Simulation summary

CrSbS4 (C2/m, no. 12); r2SCAN+rVV10; exfoliation energy 17.4 meV/Å^2; energy per atom required to isolate a layer from the bulk 63 meV/atom; exfoliation energy from a more stable stacking 17.7 meV/Å^2
C4H12Cl4Se2Te (P2_1/c, no. 14); r2SCAN+rVV10; valence-band separation E_v1 − E_v2 0.36 eV
BaSrNiSbO6 (F-43m, no. 216); optB88-vdW; mean atomic volume 13.1 Å³ per atom
Fe2CoAlC (P4/mmm, no. 123); r2SCAN meta-GGA; calculated bandgap 0.00 eV
PbGdAgTe3 (P2_1/m, no. 11); r2SCAN+rVV10; magnetic moment 0.00 μB per atom
Sc3AlN4 (Amm2); r2SCAN meta-GGA (remark: doubtful: the cell and its end members may not have kept one structure); mixing energy relative to AlN and ScN in the P42/mnm structure 70.20 meV/atom
Zr3O (P6_322, no. 182), (0001)-oriented surface, outermost layer half a layer of O, subsurface 3 Zr; r2SCAN meta-GGA; work function φ 4.14 eV
Ca2NF (Fd-3m, no. 227), oxygen atom occupying a nitrogen lattice site (O_N); r2SCAN with HSE06 band edges (remark: further charges may be stable); transition level ε(+/-) measured from the VBM 2.25 eV; transition level ε(+/-) measured down from the CBM 0.75 eV